Calculated properties

DFT-PBEsol predicts that Ba2ZrHfO6 [P4/mmm, #123] has a volume of the conventional unit cell of 145.4 Å³ and a number of atoms in the cell of 10. PET-OMat-S (machine-learned potential) predicts that Cd3CoSe2S2 [Amm2, #38] has a volume of the conventional unit cell (Z = 2) of 412.0 Å³. DFT (LDA) gives TiTa [P4/mmm, #123] a volume of the conventional unit cell (2 atoms) of 33.44 Å³. r²SCAN+rVV10 predicts that BaIn [Cmcm, #63] has a volume of the conventional unit cell of 325.0 Å³ and a number of formula units Z of 4. r²SCAN+rVV10 gives Cs3Zr2I9 [P6_3/mmc, #194] a volume of the conventional unit cell of 1191 Å³ and a number of atoms in the cell of 28. DFT-PBEsol predicts that HfTa2NbC4 [I4/mmm, #139] has a volume of the conventional unit cell (Z = 2) of 179.7 Å³. DFT (LDA) predicts that α-GeSe [Pnma] has a volume of the conventional unit cell of 170.0 Å³ and a number of formula units Z of 4. DFT-PBEsol gives BaSrCa4P2Sb2 [I4mm, #107] a volume of the conventional unit cell of 705.2 Å³ and a number of formula units Z of 2. DFT (r2SCAN) predicts that CsCl-type ScCo has a volume of the conventional unit cell (2 atoms) of 30.90 Å³. DFT (r2SCAN) predicts that La3Ga3Mo2O12 [P1, #1] has a volume of the conventional unit cell of 245.6 Å³, a number of formula units Z of 1 and a volume per atom of 12.28 Å³. r²SCAN+U gives MgFeNpO6 [P-31c, #163] a volume of the conventional unit cell (Z = 2) of 206.1 Å³ and a volume per atom of 11.45 Å³. PET-MAD-S 1.6+D3(BJ) (machine-learned potential) gives MgZnSSe [P3m1, #156] a volume of the conventional unit cell of 89.58 Å³ and a number of formula units Z of 1. DFT-PBEsol predicts that antiperovskite Sr3NSb [Pm-3m, #221] has a volume of the conventional unit cell (5 atoms) of 135.1 Å³ and a volume per atom of 27.02 Å³. r²SCAN+U gives FeScO3 [P6_3/mmc, #194] a volume of the conventional unit cell (Z = 2) of 112.9 Å³. DFT (r2SCAN) gives KCoS2 [C2/c, #15] a volume of the conventional unit cell of 384.8 Å³ and a number of formula units Z of 4. DFT-PBE gives TlInS2 [R-3m] a volume of the conventional unit cell (hexagonal axes, Z = 3) of 298.7 Å³.